DFT results

Ba2Ir4Sn3Sb [#115] was studied in DFT-r2SCAN (remark: metallic, and in good metals electrons carry most of the heat), where its bulk over shear modulus equals 3.09, its longitudinal sound speed equals 3.78 km/s, its transverse sound speed equals 1.80 km/s, its mean sound speed equals 2.02 km/s, its Debye temperature equals 211 K and its minimum lattice thermal conductivity equals 0.50 W/(m K).